compound & space group & case & functional & remark & result \\
\hline
IrSF & P3m1 & - & r²SCAN+rVV10 and r²SCAN & signs depend on the cell's orientation & e15 coefficient 0.28 C/m2; e22 coefficient 0.19 C/m2; e31 coefficient -0.48 C/m2; e33 coefficient -0.10 C/m2 \\
Pb2SnSe2Te & P-3m1 & +3% biaxial strain in the (10-10) plane & TM & - & volume 30 Å3/atom \\
o-triiron boride (111) & - & slab: large & RPBE & - & DFT (RPBE) adsorption energy for O* -0.967 eV \\
ErMn4Al8 & I4/mmm & - & DFT-r2SCAN & - & volume 15 Å3/atom \\
a-Zr$_{0.83}$Lu$_{0.17}$O$_x$ & - & - & DFT-r2SCAN & a learned potential made the glass & static dielectric constant ε$_0$ 22.355 \\
Ru$_7$Ba$_2$O$_{18}$ (010) & P$\bar{1}$ & terminated by RuO$_2$ over O and, on the other side, terminated by O over RuO and O & DFT-r2SCAN & - & surface energy averaged over both terminations 1.06 J m⁻²; mean direction-averaged surface stress (tensile positive) 0.2 N/m \\
C$_9$H$_5$N$_3$S & P$\bar{1}$ & - & r²SCAN+rVV10 & - & first-order pressure coefficient of the electronic gap -102 meV/GPa; computed dE_g/d ln V 1.20 eV; computed direct band gap deformation potential ∂E$_g$,dir/∂ln V 1.06 eV; bulk modulus of elasticity 11.8 GPa \\
MnTe$_2$S$_6$ & C2/m & neutral Te vacancy, 27-atom cell & DFT-HSE06 & - & computed E$_{LUMO}$ − E$_{HOMO}$ 0.000 eV; total spin moment m$_s$ of the cell 9 μ_B; max. atomic spin moment m$_s$ 3.629 μ_B \\
ordered Hf$_{0.75}$Zr$_{0.25}$O$_2$ & R$\bar{3}$m & at 15 GPa & DFT-r2SCAN & - & lattice parameter a 3.511 Å; c-axis length 34.40 Å; density 10.24 g/cm^3; average nearest-neighbor distance 2.143 Å; distance from hafnium to the closest atom in its first coordination shell 2.139 Å; longest Hf–X distance (X = first-shell neighbor) 2.148 Å \\
CsHfON & Pca21 & - & DFT-r2SCAN & - & energy above the convex hull 19 meV per atom; energy of cohesion 5.74 eV/atom; density 6.57 g/cm^3; SOC-corrected formation energy -2.068 eV/atom \\
RuAl (111) on an YOF (0001) substrate & - & - & r²SCAN+rVV10 & this method failed a lab check: work of separation & ideal work of separation (W$_{sep}$) 0.653 J m⁻² \\
RhAs2 & P21/c & - & DFT-r2SCAN & - & average QTAIM atomic volume of Rh 16.1 Å^3; average QTAIM atomic volume of As 18.1 Å^3 \\
CdZr$_4$P$_6$O$_{24}$ & R$\bar{3}$ & - & DFT-r2SCAN & - & hole Fröhlich parameter α$_h$ 5.65; average LO phonon energy 74 meV \\
Sn$_3$AmI$_8$ & P3m1 & - & r²SCAN+rVV10 & - & effective hole mass parallel to the ab plane 1.9 mₑ \\
PtRhSr$_4$ & C2/c & - & DFT-r2SCAN & - & 11 component of the elastic stiffness tensor in Voigt notation 61.5 GPa; 12 component of the elastic stiffness tensor in Voigt notation 15.1 GPa; 13 component of the elastic stiffness tensor in Voigt notation 19.4 GPa; 22 component of the elastic stiffness tensor in Voigt notation 54.5 GPa; 23 component of the elastic stiffness tensor in Voigt notation 20.1 GPa; 33 component of the elastic stiffness tensor in Voigt notation 62.7 GPa \\
RuNb$_2$Zr & Immm & - & DFT-r2SCAN & - & real permittivity ε′ at 633 nm -0.42; imaginary part of the dielectric function at 633 nm 34 \\
GaIn$_3$Zn$_4$La$_2$ & P$\bar{4}$m2 & - & DFT-r2SCAN & - & Ga 4p contribution to N(E$_F$) in states per eV per Ga atom 0.26 \\
ordered Hg$_{0.25}$Cd$_{0.75}$S & Pmn2$_1$ & - & r²SCAN+rVV10 & - & computed band gap 1.1 eV \\
AcLaO$_2$Te & I4mm & at 300 K & DFT-r2SCAN & - & a-axis lattice thermal conductivity of a single 100 nm grain 6.1 W/(m·K); phonon thermal conductivity in the b direction inside one 100 nm grain 6.1 W/(m·K); intragrain lattice thermal conductivity along c for a grain size of 100 nm 1.8 W/(m·K) \\
ZnLi$_2$SiTe$_4$ & I$\bar{4}$2m & - & perturbation theory (r²SCAN) & - & high-frequency dielectric constant used as input to AMSET 6.5 \\
Sn$_4$AsTe$_2$S & P2/m & neutral Sn vacancy (next to 1 As, 2 S and 3 Te), 32-atom cell & DFT-HSE06 & - & average DOS within approximately ±0.4 eV of the Fermi level 0.375 states/eV per atom \\
ZnO (0001)A on top of BP (111)B & - & - & r²SCAN+rVV10 with HSE06 band edges & - & valence band discontinuity ΔE$_v$ (positive if higher in the film) -2.40 eV; conduction band discontinuity ΔE$_c$ (positive if higher in the film) -1.83 eV \\
Pb$_2$Cs$_2$S$_3$ & P2$_1$/c & - & r²SCAN shifted to the HSE06 gap + spin-orbit coupling & - & computed absorption onset relative to the band gap 0.63 eV; direct optical absorption onset E$_{onset}$ at 10 μm⁻¹ 2.35 eV; direct optical absorption coefficient α at λ = 589 nm 3.5 per μm; limiting efficiency of a 0.5-micrometre-thick solar cell based on the direct absorption spectrum 14.4 % \\
KInCl3 & R-3 & - & SevenNet-l3i5 (machine-learned potential) & - & Hill shear modulus 4.70 GPa; Hill Young's modulus E$_H$ 12.77 GPa; second-order elastic constant C$_{11}$ 23.11 GPa; second-order elastic constant C$_{12}$ 13.95 GPa; second-order elastic constant C$_{13}$ 10.90 GPa; second-order elastic constant C$_{33}$ 19.97 GPa \\
V$_2$ZnO$_2$F$_8$ & P$\bar{1}$ & conduction electrons & r²SCAN + spin-orbit coupling & The electrons are so heavy that they may hop rather than move in bands, which the calculation assumes & Seebeck coefficient (1e+18 cm⁻³ doping, 600 K) -856 uV/K; Seebeck coefficient (1e+19 cm⁻³ doping, 600 K) -658 uV/K; Seebeck coefficient (1e+20 cm⁻³ doping, 600 K) -459 uV/K; Seebeck coefficient (1e+21 cm⁻³ doping, 600 K) -259 uV/K \\
BeHgMgTe3 & Imm2 & - & revPBE0 & - & computed E$_g$^dir 2.466 eV \\
Ca$_3$Mn(SO$_4$)$_2$(OH)$_6$·3H$_2$O & P6$_3$/mmc & - & r²SCAN + spin-orbit coupling & - & local orbital moment on Mn for spin quantisation along the a axis -0.015 μ_B \\
ordered BeSe$_{0.8}$S$_{0.2}$ & R3m & temperature: 300 & Boltzmann equation in r²SCAN+rVV10 & - & isotropically averaged lattice contribution to the thermal conductivity at room temperature (vdW-corrected r2SCAN) 61.2 W/(m·K); mean ratio of phonon line width to phonon frequency at room temperature (DFT-BTE, r2SCAN) 0.22 % \\
Ge(N$_2$H$_6$)F$_6$·H$_2$O & Pnma & - & r²SCAN+rVV10 & - & splitting of the top two valence bands 0.00 eV \\
NiAg$_2$TeO$_6$ & P$\bar{1}$ & - & r²SCAN+U & - & 45 component of the elastic stiffness tensor in Voigt notation -0.1 GPa; 46 component of the elastic stiffness tensor in Voigt notation 2.4 GPa; 56 component of the elastic stiffness tensor in Voigt notation 0.9 GPa \\
Tl2Te3 & C2/c & - & r²SCAN and r²SCAN+rVV10 & - & wavenumber of the highest-lying longitudinal polar phonon 122 cm^-1 \\
antimonene on BiClTe & - & - & r²SCAN+rVV10 & - & interlayer adhesion energy 11.38 meV/Å^2; interlayer distance 3.76 Å \\